Computed values

AgIn2SbTe2 (I-4m2), (112) surface, ending in InTe over AgSb; r2SCAN+rVV10; surface energy: 0.6 J/m2
GaYO3 (C2/c, #15), (110) surface plane, O-terminated, with Y beneath; r²SCAN; surface energy: 1.1 J/m2